DFT results

Crystal, Symmetry, Functional, Result
Ba2NiRhO6, Fm-3m, r2SCAN+U, O 2p orbital occupancy per atom 5.1; VBM-referenced center of mass of the occupied O 2p partial DOS -2.20 eV
TiTa3C2N2, R-3m, r²SCAN, formation energy -1.09 eV/atom